With HSE06, we obtain for AgSbOS in P21 a calculated E_g^dir of 1.98 eV, a calculated E_g (with SOC) of 1.39 eV and a calculated minimum direct band gap with spin-orbit coupling of 1.95 eV.
Calculations on Li3Rh2PuS6 in C2/m with HSE06 yield a calculated E_g^dir of 1.80 eV.
With HSE06, we obtain for Hf2CoRhBi2 in Pm a calculated E_g^dir of 1.07 eV, a calculated E_g (with SOC) of 0.90 eV and a calculated minimum direct band gap with spin-orbit coupling of 1.02 eV.
Calculations on CdIn2GeN4 in I-42m with HSE06+D3 yield a calculated E_g^dir of 1.30 eV, a calculated E_g (with SOC) of 1.30 eV, a crystallographic density D_x of 7.04 g/cm³ and an energy relative to competing phases of 35 meV/atom.
With HSE06, we obtain for CsFePO4·6H2O in Imm2 a calculated E_g^dir of 3.78 eV.
Calculations on VS3 in P2_1/m with HSE06 yield a calculated E_g^dir of 1.84 eV.
Calculations on Ra2LaPaO6 in C2/m with HSE06 yield a calculated E_g^dir of 5.20 eV, a calculated E_g (with SOC) of 4.83 eV and a calculated minimum direct band gap with spin-orbit coupling of 4.83 eV.
With r2SCAN, we obtain for CuAl4O8H3 in P-6m2 a calculated E_g^dir of 3.07 eV.
With HSE06+D3, we obtain for Sn9W4S23 in P3 a calculated E_g^dir of 1.15 eV, a crystallographic density D_x of 5.48 g/cm³ and an energy relative to competing phases of 49 meV/atom.
With r2SCAN+U, we obtain for KFePO4 in P2_1/c a calculated E_g^dir of 3.07 eV.
Calculations on NaBaCuF6 in P312 with HSE06 yield a calculated E_g^dir of 4.27 eV.
With HSE06, we obtain for koechlinite (Bi2MoO6) a calculated E_g^dir of 3.25 eV.
With HSE06, we obtain for C10H12N4OS in P-1 a calculated E_g^dir of 4.32 eV and a calculated E_g (with SOC) of 4.32 eV.
With HSE06, we obtain for ordered In0.25Al0.75P in P-43m a calculated E_g^dir of 2.41 eV and a calculated E_g (with SOC) of 2.36 eV.
In experiments on PbBi2Se4 (R-3m), the band gap is 0.32 eV. Calculations on PbBi2Se4 in R-3m with r2SCAN+rVV10 yield a calculated E_g^dir of 0.70 eV.
With r2SCAN+rVV10, we obtain for Tl2Np2ZrSe6 in C2/m a calculated E_g^dir of 0.83 eV.